Simulation summary

Task: estimate the PBEsol result for trigonal Cd3 S4 Se2 Zn3 in P3m1, trigonal.
Answer: elastic Debye temperature θD 248.7 K

Q: What does r2SCAN give for monoclinic CuIn intermetallic in C2/m, monoclinic?
A: The N(E) within ~0.2 eV of EF is 0.240 states/eV per atom and the average band velocity magnitude at EF is 11.53 10⁵ m/s.

Task: estimate the r²SCAN and r²SCAN+rVV10 result for ZnAl2Te2Se2 in P1 (remark: signs depend on the cell's orientation).
Answer: lattice contribution to the linear electro-optic coefficient r52 -0.27 pm/V, lattice contribution to the linear electro-optic coefficient r41 -0.30 pm/V, lattice contribution to the linear electro-optic coefficient r63 -0.09 pm/V, lattice contribution to the linear electro-optic coefficient r22 -0.15 pm/V, lattice contribution to the linear electro-optic coefficient r43 -0.11 pm/V and lattice contribution to the linear electro-optic coefficient r53 -0.25 pm/V

Task: estimate the r2SCAN result for orthorhombic lanthanum nickel silicide LaNi5Si2 in Immm, orthorhombic.
Answer: nearest-neighbour bond length d(Ni–Si) 2.21 angstrom and nearest-neighbour bond length d(La–Si) 3.04 angstrom

Task: estimate the r²SCANh result for orthorhombic O4 Po1 Ti1 in Cmc21, orthorhombic.
Answer: computed band gap 3.92 eV

Q: What does LDA give for rhombohedral scandium zinc gallium selenide ScZn3GaSe6 in R3m, rhombohedral?
A: The volume per atom is 22.5 Å^3/atom.

Task: estimate the r2SCAN result for hexagonal BaPd3Al2 intermetallic in P6/mmm, hexagonal.
Answer: bare conduction-electron plasma energy Ep 4.66 eV, smallest principal value of unscreened ħω_p 2.46 eV, lowest plasmon frequency 16.54 eV, LSPR quality factor −ε′/ε″ (λ = 633 nm) 0.79, total solar absorptance of an opaque surface 37 % and visible light transmittance of a 10 nm film 41 %

Task: estimate the r²SCAN+rVV10 result for a tungsten(100) (Im-3m)/Pd5B2(201) (C2/c) junction, lattice match 4.
Answer: work of separation per unit area 4.88 J m⁻², smallest cross-interface atomic separation 2.23 angstrom and work function of W minus that of Pd5B2 -0.354 eV

Task: estimate the r2SCAN result for orthorhombic Y2Ag intermetallic in Cmcm, orthorhombic.
Answer: K0 56 GPa

Task: estimate the r2SCAN result for Nd2GeO5 in P21/c (remark: 4f moments left out).
Answer: net magnetic moment μ 0.00 μB per atom

Task: estimate the r2SCAN result for SrAuZnSi2 in I-4m2.
Answer: volume per atom 19.3 Å^3/atom

Q: What does r2SCAN give for tetragonal lanthanum copper phosphide LaCu6P2 in P4/mmm, tetragonal?
A: The bare conduction-electron plasma energy Ep is 5.08 eV, the smallest principal value of unscreened ħω_p is 4.59 eV, the lowest plasmon frequency is 15.01 eV, the LSPR quality factor −ε′/ε″ (λ = 633 nm) is 0.06, the total solar absorptance of an opaque surface is 43 % and the visible light transmittance of a 10 nm film is 32 %.

Task: estimate the HSE06 result for monoclinic FeNi2PdPt intermetallic in P21/m, monoclinic.
Answer: computed band gap 0.00 eV

Task: estimate the r2SCAN result for hexagonal lanthanum indium aluminum germanide La3In3AlGe2 in P-62m, hexagonal.
Answer: magnitude of CQ(In) 97.4 MHz, In NQR frequency ν_NQR (highest line) 16.2 MHz, aluminum electric field gradient (Vzz) 0.47 ×10²¹ V/m², electric field gradient asymmetry η at the aluminum nucleus 0.00, magnitude of CQ(Al) 1.65 MHz and Al NQR frequency ν_NQR (highest line) 0.496 MHz

Task: estimate the r2SCAN result for CsCl-type ScCo.
Answer: absolute ratio of negative- to positive-Grüneisen mode contributions to thermal expansion at 300 K, calculated with r²SCAN 0.00 %, fully quasi-harmonic mean linear thermal expansivity at T = 300 K computed with r2SCAN 11.7 ppm/°C and r2SCAN-estimated thermal pressure coefficient αK_T at high temperature 3.50 MPa/K

Task: estimate the r2SCAN result for the (110) surface of Sc3Te2Se2 in C2/m (3.7 Å film).
Answer: mean NN distance 2.643 angstrom, slab thickness d between the centres of the outermost atoms 2.905 angstrom and shortest interatomic distance d_min 2.584 angstrom

Q: What does r2SCAN give for SmBO3 in P-1 (at 300 K)?
A: The κL is 3.1 W/(m·K), the phonon thermal conductivity of the isotopically pure crystal is 3.1 W/(m·K), the lattice thermal conductivity at a grain size of 100 nm is 2.5 W/(m·K), the thermal diffusivity of the lattice is 1.3 mm²/s, the ρc_v is 2.32 MJ/(m³ K) and the heat-capacity-weighted phonon–phonon linewidth in per cent of frequency is 2.6.

Task: estimate the r²SCAN + spin-orbit coupling result for monoclinic sodium scandium chloride NaScCl4 in C2/c, monoclinic.
Answer: valence-band spin splitting 0.00 meV, valence-band spin-splitting constant 0.00 eV Å, conduction-band spin splitting 0.00 meV and CB spin-splitting coefficient α 0.00 eV Å

Task: estimate the r2SCAN result for orthorhombic rubidium sodium gallium oxide RbNa2GaO3 in Cmcm, orthorhombic.
Answer: enthalpy of formation -1.79 eV per atom

Task: estimate the r2SCAN result for orthorhombic TiNbRu intermetallic in Cmcm, orthorhombic.
Answer: Ti 3d partial density of states at the Fermi level per eV per Ti atom 0.42, Nb 4d partial density of states at the Fermi level per eV per Nb atom 0.38 and Ru 4d partial density of states at the Fermi level per eV per Ru atom 0.15

Task: estimate the r2SCAN result for Mo6Mn6P7 in P-6.
Answer: net magnetic moment μ 0.00 μB per atom

Q: What does r2SCAN give for orthorhombic barium copper vanadium oxide BaCuV2O7 in Pnma, orthorhombic (calculated at 600 K)?
A: The frequency below which phonons contribute 50% of κL in 100 nm grains is 60 cm^-1 and the frequency below which phonons contribute 90% of κL in 100 nm grains is 361 cm^-1.

Q: What does isotropic Eliashberg theory in r²SCAN give for trigonal B4 Mg3 O1 in P-3m1, trigonal (spin-orbit: if heavy)?
A: The superconducting transition temperature from isotropic Eliashberg theory is 13.7 K.

Q: What does r2SCAN give for trigonal Al1 In1 O6 Te1 in P-31c, trigonal?
A: The magnitude of CQ(Al) is 1.96 MHz, the Al NQR frequency ν_NQR (highest line) is 0.587 MHz, the tellurium electric field gradient (Vzz) is 3.09 ×10²¹ V/m², the electric field gradient asymmetry η at the tellurium nucleus is 0.00, the oxygen electric field gradient (Vzz) is 10.6 ×10²¹ V/m² and the electric field gradient asymmetry η at the oxygen nucleus is 0.93.